First-principles data

orthorhombic Ba5Sb4(100)/cubic SiC2N4(100) interface by r2SCAN+rVV10 with HSE06 band edges -> Ev(Ba5Sb4) - Ev(SiC2N4) 2.63 eV, Ec(Ba5Sb4) - Ec(SiC2N4) -2.22 eV
tetragonal Tb2O2Te(102)/tetragonal SnO(001) interface by r2SCAN+rVV10 with HSE06 band edges (remark: 4f levels left out) -> Ev(Tb2O2Te) - Ev(SnO) -0.01 eV, Ec(Tb2O2Te) - Ec(SnO) 1.51 eV
triclinic CaGe2O5(100)/trigonal ZrS2(0001) interface by r2SCAN+rVV10 with HSE06 band edges -> Ev(CaGe2O5) - Ev(ZrS2) -2.38 eV, Ec(CaGe2O5) - Ec(ZrS2) 0.62 eV
tetragonal Si3Ge(112) [diamond structure (110)]/tetragonal CuAlS2(110) interface by r2SCAN+rVV10 with dielectric-dependent hybrid r2SCAN band edges (remark: not checked against measurements) -> Ev(Si3Ge) - Ev(CuAlS2) 1.78 eV
orthorhombic BaMgF4(010)/tetragonal CuGaS2(101) interface by r2SCAN+rVV10 with HSE06 band edges -> Ev(BaMgF4) - Ev(CuGaS2) -4.78 eV, Ec(BaMgF4) - Ec(CuGaS2) 2.50 eV
Pbam PbZrO3(001) on P-4m2 InGaAs2(001) [zincblende (100)] by r2SCAN+rVV10 with HSE06 band edges -> Ev(PbZrO3) - Ev(InGaAs2) -1.85 eV, Ec(PbZrO3) - Ec(InGaAs2) 1.12 eV
cubic MgSe(100)/cubic PbTiO3(100) interface by r2SCAN+rVV10 with HSE06 band edges -> Ev(MgSe) - Ev(PbTiO3) 1.40 eV, Ec(MgSe) - Ec(PbTiO3) 1.23 eV
orthorhombic YF3(010)/tetragonal Ca4Sb2O(001) interface by r2SCAN+rVV10 with HSE06 band edges -> Ev(YF3) - Ev(Ca4Sb2O) -6.74 eV, Ec(YF3) - Ec(Ca4Sb2O) 2.21 eV
tetragonal AgInSe2(103)/orthorhombic SiSe2(110) interface by r2SCAN+rVV10 with HSE06 band edges -> Ev(AgInSe2) - Ev(SiSe2) 0.82 eV, Ec(AgInSe2) - Ec(SiSe2) -0.96 eV
cubic MgSe(100)/tetragonal AgAlTe2(101) interface by r2SCAN+rVV10 with HSE06 band edges -> Ev(MgSe) - Ev(AgAlTe2) -0.47 eV, Ec(MgSe) - Ec(AgAlTe2) 0.10 eV
cubic Cu3TaSe4(110)/rhombohedral RbLaO2(10-14) interface by r2SCAN+rVV10 with HSE06 band edges -> Ev(Cu3TaSe4) - Ev(RbLaO2) 0.739 eV, Ec(Cu3TaSe4) - Ec(RbLaO2) -1.61 eV
cubic GaN(100)/cubic BP(100) interface, coincidence cell 2 by HSE06 -> Ev(GaN) - Ev(BP) -2.11 eV